Compound; Space group; Functional; Remark; Surface ionisation energy by G0W0 [eV]; Surface electron affinity by G0W0 at the most stable face [eV]
(NH₄)₃Ti₄O₆F₇(001) surface; C2, monoclinic; band alignment in G0W0 (on r2SCAN's bands); -; 9.23; 4.70
BiHgO₃(0001) surface; R3, rhombohedral; band alignment in G0W0 (on r2SCAN's bands); about 0.9 eV less on a face of like energy; 6.60; 4.99